Simulation summary

Q: What does r2SCAN+U+rVV10 give for CsZnTiCl6 (space group C2)?
A: The ΔE_f is -1.8 eV per atom.

Q: What does r2SCAN give for In3GaAs4 (space group P-4m2)?
A: The ΔE_f is -0.4 eV per atom.

Task: estimate the PBEsol result for BaGaNbO5 (space group C2/c).
Answer: ΔE_f -2.6 eV per atom

Task: estimate the r2SCAN result for Ba2LaTaO6 (space group Fm-3m).
Answer: ΔE_f -3.4 eV per atom

Task: estimate the r2SCAN result for La2Si3 (space group Fmmm).
Answer: ΔE_f -0.8 eV per atom

Q: What does r2SCAN+U give for Rb2PbCoF6 (space group C2/m)?
A: The ΔE_f is -2.7 eV per atom.

Task: estimate the r2SCAN result for a random alloy of Mo0.5Mn0.5B (space group Cmcm).
Answer: ΔE_f -0.5 eV per atom

Q: What does PBEsol give for Cd6S5Se (space group R3m)?
A: The ΔE_f is -0.6 eV per atom.

Task: estimate the r2SCAN+rVV10 result for C16H16BLiO20 (space group I-4).
Answer: ΔE_f -0.9 eV per atom

Q: What does r2SCAN+rVV10 give for PbMo2O5(SeO3)2 (space group P-1)?
A: The ΔE_f is -1.6 eV per atom.

Task: estimate the r2SCAN result for α-Na2PtO3 (space group C2/c).
Answer: ΔE_f -1.3 eV per atom

Q: What does r2SCAN+rVV10 give for CsYMgSe3 (space group Cmcm)?
A: The ΔE_f is -1.8 eV per atom.

Task: estimate the MS2 result for BaPb2V6O18 (space group C2) (remark: doubtful: it includes the strain energy of another functional's geometry).
Answer: ΔE_f -2.3 eV per atom

Task: estimate the PBEsol result for Zr3Ti3GaSb2 (space group P-62m).
Answer: ΔE_f -0.7 eV per atom

Q: What does HSE06 give for Sr3LaSe4 (space group Cmmm) (remark: doubtful: it includes the strain energy of another functional's geometry)?
A: The ΔE_f is -2.2 eV per atom.

Q: What does r2SCAN give for CdB5O7F3 (space group Cmc2_1)?
A: The ΔE_f is -2.6 eV per atom.

Q: What does LDA give for Ag3Tl3Te5Se (space group Cm) (remark: doubtful: it includes the strain energy of another functional's geometry)?
A: The ΔE_f is -0.1 eV per atom.

Q: What does r2SCAN+rVV10 give for KAgGeCl6 (space group F-43m)?
A: The ΔE_f is -1.2 eV per atom.

Q: What does r2SCAN+rVV10 give for BaPaBr6 (space group C2/m)?
A: The ΔE_f is -2.0 eV per atom.

Task: estimate the r2SCAN result for Co2GaB (space group P-3m1).
Answer: ΔE_f 0.0 eV per atom

Q: What does r2SCAN give for Li5AlS4 (space group P2_1/m)?
A: The ΔE_f is -1.5 eV per atom.

Task: estimate the RPA@PBEsol result for TaAu2 (space group Immm) (remark: doubtful: it includes the strain energy of another functional's geometry).
Answer: ΔE_f -0.1 eV per atom

Q: What does r2SCAN give for Hf8C2O (space group C2/m)?
A: The ΔE_f is -0.9 eV per atom.

Q: What does HSE06 give for Zn3Cu (space group P6_3/mmc)?
A: The ΔE_f is -0.1 eV per atom.
Experiment gives Zn3Cu (phase not stated) a formation enthalpy of -33.5 kJ/mol (298 K).

Task: estimate the r2SCAN+rVV10 result for C5H8N6OS2 (space group P-1).
Answer: ΔE_f -0.1 eV per atom

Task: estimate the r2SCAN result for La6RuIrPt2 (space group R3).
Answer: ΔE_f -0.8 eV per atom

Task: estimate the r2SCAN result for GaPOSe3 (space group P1).
Answer: ΔE_f -0.8 eV per atom

Q: What does r2SCAN give for SrFeRhP2 (space group I-4m2)?
A: The ΔE_f is -0.9 eV per atom.

Q: What does r2SCAN give for ScRh7 (space group Fm-3m)?
A: The ΔE_f is -0.4 eV per atom.

Q: What does r2SCAN+rVV10 give for UBr3Cl (space group C2/m)?
A: The ΔE_f is -1.7 eV per atom.
In the lab, UBr3Cl (phase not stated) shows a formation enthalpy of -1.909 eV/atom (298 K, relative to gaseous Br2 or I2, inferred from tabulated entropies).

Q: What does r2SCAN give for Sc5Se7 (space group C2/m)?
A: The ΔE_f is -1.9 eV per atom.

Q: What does r2SCAN give for Mg2HfAu3 (space group P4/mmm)?
A: The ΔE_f is -0.6 eV per atom.